Computed values

Within r2SCAN+rVV10, 1T-HfSe2 (P-3m1) is found to have a unit cell volume (3 atoms) of 75.68 Å³.